Q: What does r2SCAN+U give for Ni2O3 (R-3c, no. 167)?
A: The unit cell volume (hexagonal axes, Z = 6) is 273.6 Å³.

Task: estimate the MACE-MPA-0 (machine-learned potential) result for hcp Y (P63/mmc, no. 194).
Answer: unit cell volume (2 atoms) 64.87 Å³

Q: What does r2SCAN give for GaO6Y3 (Cmc21, no. 36)?
A: The cell volume V (40 atoms) is 530.4 Å³.

Task: estimate the HSE06 result for RbLiS (P4/nmm).
Answer: volume of the conventional unit cell 141.5 Å³, number of atoms in the cell 6 and volume per atom 23.58 Å³

Task: estimate the PET-OMAD-S (machine-learned potential) result for RbKC2 (Pmmn).
Answer: unit cell volume (8 atoms) 203.2 Å³ and volume per atom 25.41 Å³

Task: estimate the WC result for Al2As3In (P3m1, no. 156).
Answer: unit cell volume (6 atoms) 146.7 Å³

Task: estimate the PBE result for ZrSiO (P4/nmm).
Answer: cell volume V (6 atoms) 80.40 Å³

Q: What does r2SCAN give for HfN4TiZr2 (Pmm2, no. 25)?
A: The unit cell volume is 90.66 Å³ and the number of formula units Z is 1.